Simulation summary

compound & space group & theory & result \\
\hline
CaCN2 & R-3m & PET-OMAD-S (machine-learned potential) & cell volume (hexagonal axes, Z = 3) 171.2 Å³ \\
orthorhombic In$_{3}$P$_{2}$N & Imm2 & DFT-PBEsol & cell volume (12 atoms) 259.4 Å³ \\
orthorhombic GdCo$_{5}$As$_{2}$P & Cmcm & PBE+U & unit cell volume (36 atoms) 499.3 Å³ \\
HfNbSi & P4/nmm & DFT-r2SCAN & volume of the conventional unit cell 106.3 Å³; number of formula units Z 2; volume per atom 17.72 Å³ \\
monoclinic Cr$_{2}$S$_{3}$ (chromium sesquisulfide) & C2/m & DFT-r2SCAN & cell volume V (Z = 4) 353.0 Å³; volume per atom 17.65 Å³ \\
C14 Laves phase NbFe2 & P63/mmc & DFT-r2SCAN & volume of the unit cell 164.3 Å³; number of formula units Z 4; volume per atom 13.69 Å³ \\
DyNi2P2 & #139 & DFT-r2SCAN & conventional cell volume 139.2 Å³; number of formula units Z 2; volume per atom 13.92 Å³ \\
triclinic SrBi$_{12}$Sc$_{10}$ZrO$_{36}$ & P1 & r2SCANh & unit-cell volume (Z = 1) 836.4 Å³; volume per atom 13.94 Å³ \\
monoclinic Nb$_{2}$Re$_{2}$S$_{7}$Te & Pm & r2SCAN+D3(BJ) & unit cell volume 230.9 Å³; number of formula units Z 1 \\
monoclinic HfTaNb$_{2}$W$_{4}$ & C2/m & DFT-PBEsol & conventional cell volume 267.7 Å³; number of atoms in the cell 16 \\
monoclinic Pb$_{2}$Mg$_{6}$Se$_{7}$S & Cm & DFT-HSE06 & cell volume V 716.9 Å³; number of formula units Z 2 \\
orthorhombic Rb$_{2}$K$_{2}$Sr$_{3}$CaP$_{4}$ & Fmm2 & r2SCAN+D3(BJ) & conventional cell volume (48 atoms) 1671 Å³ \\
cubic Ca$_{3}$ZnO$_{4}$ & Pm-3m & DFT-PBEsol & cell volume 101.7 Å³; number of formula units Z 1 \\
tetragonal Ti$_{5}$VAu$_{2}$ & P-4m2 & DFT-HSE06 & cell volume (Z = 1) 127.5 Å³; volume per atom 15.94 Å³ \\
kappa-Co$_{3}$AlC & - & DFT-PBE & conventional cell volume (Z = 1) 51.43 Å³; volume per atom 10.29 Å³ \\
tetragonal CoTcCl$_{6}$ & P4/n & r2SCAN+U & volume of the conventional unit cell 474.1 Å³; number of atoms in the cell 16 \\